Within HSE06 hybrid DFT, MnGaAs₂O₈ (space group No. 15) is found to have a bulk modulus in HSE06 of 21 GPa, a shear modulus of 15.6 GPa, a Young's modulus in HSE06 of 38 GPa and a polycrystalline Poisson's ratio of 0.205.